Computed values

r2SCAN run on α-BaCu2Se2 (remark: without LO-TO splitting) finished: maximum zone-center phonon frequency (no LO-TO splitting) = 196 cm-1
r2SCAN run on MoSi2-type Ti2Zn in I4/mmm (remark: without LO-TO splitting) finished: maximum zone-center phonon frequency (no LO-TO splitting) = 288 cm-1
r2SCAN run on Ga2Al2GeO8 in C2/m (remark: without LO-TO splitting) finished: maximum zone-center phonon frequency (no LO-TO splitting) = 845 cm-1
optB88-vdW run on Pd2In3 in P-3m1, #164 (remark: without LO-TO splitting) finished: maximum zone-center phonon frequency (no LO-TO splitting) = 169 cm-1